Task: estimate the vdW-DF3-opt2 result for MgAl2SbAsSe4 (P3m1).
Answer: volume of the unit cell (9 atoms) 225.4 Å³

Q: What does DFT (r2SCAN) give for Zn₂Ga₃RhO₈ (R-3m)?
A: The volume of the conventional unit cell (hexagonal axes) is 440.6 Å³ and the number of atoms in the cell is 42.

Q: What does DFT (r2SCAN) give for Ba8NiPdAu2 (P2/m)?
A: The unit cell volume is 554.6 Å³, the number of formula units Z is 1 and the volume per atom is 46.22 Å³.

Task: estimate the hybrid DFT (HSE06) result for Ir2Cu2Rh (C2/m).
Answer: volume of the conventional unit cell (Z = 2) 132.6 Å³

Q: What does PET-OMat-S (machine-learned potential) give for MgAu₂O₄ (I4₁/a)?
A: The cell volume (Z = 4) is 343.6 Å³.

Task: estimate the HSE12 result for MgCdY₆Sn₄ (P4/mmm).
Answer: cell volume V 320.8 Å³ and number of formula units Z 1

Task: estimate the DFT (r2SCAN) result for ordered Ni₂Ge₀.₅Si₀.₅ (P-6m2).
Answer: volume of the conventional unit cell 66.61 Å³ and number of atoms in the cell 6

Q: What does LAK give for BaAl₂Zr₂O₈ (P-3)?
A: The volume of the conventional unit cell (13 atoms) is 233.3 Å³ and the volume per atom is 17.95 Å³.

Q: What does r2SCAN+U give for Cu₂MgSiS₄ (Pmn2₁)?
A: The unit cell volume is 301.1 Å³ and the number of atoms in the cell is 16.

Task: estimate the r2SCAN+rVV10 result for NaPbNpBr₆ (P-31c).
Answer: cell volume V 615.4 Å³, number of formula units Z 2 and volume per atom 34.19 Å³

Q: What does DFT (r2SCAN) give for Au₂Ag₃ (R-3m)?
A: The cell volume V (hexagonal axes, 15 atoms) is 260.5 Å³ and the volume per atom is 17.37 Å³.

Task: estimate the r2SCAN+rVV10 result for La₂TeI₂ (R-3m).
Answer: unit cell volume (hexagonal axes, 15 atoms) 578.7 Å³

Q: What does PET-MAD-S 1.6 (machine-learned potential) give for AgCu₆In (P-6m2)?
A: The conventional cell volume is 107.2 Å³ and the number of atoms in the cell is 8.

Q: What does r2SCAN+D3(BJ) give for titanium trisulphide (Cmcm)?
A: The volume of the unit cell (Z = 4) is 298.9 Å³.

Task: estimate the DFT-PBEsol result for diopside (calcium magnesium disilicate) (C2/c).
Answer: cell volume V 440.0 Å³ and number of atoms in the cell 40

Q: What does DFT (r2SCAN) give for TiW₂ (I4/mmm)?
A: The unit cell volume is 95.58 Å³ and the number of atoms in the cell is 6.

Q: What does DFT (r2SCAN) give for Nb4Si3 (Pnma)?
A: The cell volume (Z = 8) is 886.5 Å³.

Q: What does DFT (r2SCAN) give for Zr₂MoTc₃ (P6₃/mmc)?
A: The unit cell volume is 208.1 Å³ and the number of formula units Z is 2.

Task: estimate the PET-MAD-S 1.6+D3(BJ) (machine-learned potential) result for Cd₃PClI₂ (Pm).
Answer: unit cell volume (Z = 1) 234.6 Å³

Q: What does PET-OMat-S (machine-learned potential) give for PbZnBiH (P3m1)?
A: The cell volume (4 atoms) is 90.99 Å³.

Q: What does DFT (r2SCAN) give for Mg₂Sc₆O (Fm-3m)?
A: The cell volume is 752.7 Å³ and the number of atoms in the cell is 36.

Task: estimate the hybrid DFT (HSE06) result for Zr₃GaC (Pm-3m).
Answer: unit-cell volume 90.15 Å³, number of atoms in the cell 5 and volume per atom 18.03 Å³

Task: estimate the HSE06+D3 result for LuGeSe₃ (P-31c).
Answer: unit cell volume (20 atoms) 501.6 Å³

Task: estimate the MACE-MPA-0 (machine-learned potential) result for WV₃O₈ (Pmmm) (remark: doubtful: it relaxed to a cell whose proportions differ from the given one's by over 8%).
Answer: volume of the unit cell 131.7 Å³ and number of formula units Z 1